First-principles data

Crystal; Symmetry; Functional; Cohesive energy density (CED) from diffusion quantum Monte Carlo [eV/Å³]
Y4Zr3O12; P-1; derived from r2SCAN and from diffusion Monte Carlo on cohesion (with LDA's fixed nodes); 0.567